DFT results

| formula | symmetry | system | functional | median free path ℓ of the phonons that carry heat [nm] | median velocity of the phonons responsible for heat conduction [km s⁻¹] | median phonon scattering time for heat-carrying modes [ps] |
|---|---|---|---|---|---|---|
| MgMnIn4Se8 | #160 | at 300 K | r²SCAN+rVV10 | 100 | 2.2 | 40 |
| Nd4Si3S12 | #161 | at 300 K | r2SCAN meta-GGA | 4.7 | 1.6 | 3.1 |
| KBa4Bi3O | #140 | at 300 K | r²SCAN+rVV10 | 28 | 1.6 | 16 |
| ZnAl2Se3S | #1 | at 300 K | r2SCAN meta-GGA | 150 | 2.6 | 54 |
| CuIrF6 | #2 | at 300 K | r2SCAN meta-GGA | 20 | 2.5 | 7.6 |
| wurtz-stannite Cu2MnSiS4 | - | at 600 K | r2SCAN meta-GGA | 53 | 2.5 | 14 |
| corundum-type Mg4Nb2O9 | - | at 600 K | r2SCAN meta-GGA | 20 | 4.1 | 4.0 |
| NbNiIn | F-43m | at 300 K | r2SCAN meta-GGA | 55 | 2.9 | 14 |
| ZnMnGa4Se8 | #5 | at 300 K | r²SCAN+rVV10 | 96 | 2.0 | 45 |
| Mg(VO)2(PO4)2 | P21/c | at 300 K | r²SCAN+U | 33 | 3.8 | 8.3 |
| Sr2CaMgSe4 | P2/m | at 300 K | r²SCAN+rVV10 | 21 | 2.2 | 9.2 |
| MgHgSn2P4 | I-4 | at 300 K | r²SCAN+rVV10 | 140 | 1.8 | 50 |
| AgInSiSe4 | #82 | at 600 K | r²SCAN+rVV10 | 21 | 1.5 | 12 |
| RhPS4 | #2 | at 300 K | r²SCAN+rVV10 | 50 | 3.4 | 12 |
| La2MnAgAs2O2 | #115 | at 600 K | r2SCAN meta-GGA | 4.0 | 2.3 | 2.7 |
| MgTe | #160 | at 300 K | r²SCAN+rVV10 | 91 | 1.9 | 48 |
| AgGaGeSe4 | #82 | at 600 K | r²SCAN+rVV10 | 29 | 1.8 | 16 |
| Ni2ScTaO6 | R3 | at 600 K | r²SCAN+U | 35 | 3.3 | 7.4 |
| cubic Tb2O3 | - | at 600 K | r2SCAN meta-GGA | 67 | 2.6 | 22 |
| BaAsF5 | #2 | at 300 K | r2SCAN meta-GGA | 5.1 | 1.7 | 2.9 |
| MoO3 | #33 | at 300 K | r2SCAN meta-GGA | 6.1 | 2.8 | 2.3 |
| calcite-type AlBO3 | - | at 600 K | r2SCAN meta-GGA | 13 | 5.7 | 2.3 |
| SrTiSi2O7 | #63 | at 300 K | r2SCAN meta-GGA | 6.1 | 3.2 | 2.5 |
| K2Zn3(SeO3)4 | #15 | at 300 K | r2SCAN meta-GGA | 8.2 | 1.7 | 4.1 |